lithium zinc thiophosphate (I-4) by r²SCAN => phonon free energy Fph(50 K) 50 meV per atom, phonon free energy Fph(100 K) 47 meV per atom, phonon free energy Fph(200 K) 33 meV per atom, phonon free energy Fph(298 K) 11 meV per atom, phonon free energy Fph(600 K) -98 meV per atom, phonon free energy Fph(1000 K) -299 meV per atom
ruthenium tetracarbonyl (Ibam) by GLLB-SC => computed VBM–CBM gap 3.25 eV
NiRhTeO6 (P4_2nm) by PBEsol+U => largest longitudinal piezoelectric stress constant 0.33 C/m2, maximum d33 over all directions 2.1 pC/N, maximum shear piezoelectric response d_shear 5.3 pC/N, absolute value of the hydrostatic piezoelectric charge coefficient 0.1 pC/N, piezoelectric voltage constant g33 maximized over crystal orientation 12.4 mV m/N, largest squared thickness coupling factor 0.3 %
xenotime YPO4 (I41/amd), S on O's site, in the growth that favours it most by r2SCAN with HSE06 band edges (remark: further charges may be stable) => charge-state +4 formation energy (EF at the VB maximum) -1.14 eV, charge-state +3 formation energy (EF at the VB maximum) -0.89 eV, charge-state +2 formation energy (EF at the VB maximum) -1.16 eV, charge-state +1 formation energy (EF at the VB maximum) 0.38 eV, charge-state 0 formation energy (EF at the VB maximum) 1.91 eV, charge-state -1 formation energy (EF at the VB maximum) 9.00 eV
rock-salt europium telluride by r2SCAN+rVV10 => Im ε_inter at ħω = 0.5 eV 10, Im ε_inter at ħω = 0.75 eV 6.4, Im ε_inter at ħω = 1 eV 4.5, Im ε_inter at ħω = 1.25 eV 3.4, Im ε_inter at ħω = 1.5 eV 2.7, Im ε_inter at ħω = 2 eV 2.0
Ga4Al2PSb5 (P3m1) by MS2 (remark: doubtful: the gap is so narrow that the bands may be inverted) => CBM effective mass 0.15 m0
CaMgBi2 (P4/nmm) by r2SCAN+rVV10 => net spin moment 0.00 Bohr magnetons per atom
BaNiS2 (P4/nmm) by r²SCAN => ε1 at 633 nm 3.0, ε2 at 633 nm 3.3
C14 ScOs2 by r²SCAN => Sc 3d electron count per atom (filled states) 1.8, band center ε_3d − EF of occupied Sc states -2.39 eV, Os 5d electron count per atom (filled states) 6.9, band center ε_5d − EF of occupied Os states -3.37 eV
TiWMn2 (Fm-3m) by r²SCAN => Ti 3d partial density of states at the Fermi level per eV per Ti atom 0.18, W 5d partial density of states at the Fermi level per eV per W atom 0.12, Mn 3d partial density of states at the Fermi level per eV per Mn atom 0.20
Ca2CuGe2 (C2/m) by r²SCAN => formation enthalpy -0.61 eV atom⁻¹
defect chalcopyrite zinc indium telluride, electron transport by r2SCAN with spin–orbit coupling => (PF/τ)_max (300 K, abs(S) ≥ 100 μV/K) 7.3 ×10¹⁰ W/(m K² s), (PF/τ)_max (600 K, abs(S) ≥ 100 μV/K) 35 ×10¹⁰ W/(m K² s)
GeSi3 (Pmma) by r2SCAN+rVV10 => volume per atom 20.6 A^3/atom
HgZn2O3 (Fdd2) by r²SCAN => Pugh's ratio B/G 5.20, longitudinal wave speed cL 4.51 km/s, sound velocity vT (shear mode) 1.76 km/s, vm 2.00 km/s, T_Debye 250 K, minimum lattice thermal conductivity κ_min 0.79 W/(m·K)
ScCoPdGa (F-43m) by r2SCAN with spin–orbit coupling => magnetocrystalline anisotropy constant -0.61 MJ/m³, magnetic anisotropy energy (MAE) -0.22 meV per magnetic atom
Ag5VS4F2 (Amm2), (010) surface, ending in Ag2F over S, from the bulk band edges by r²SCAN => surface EA 5.42 eV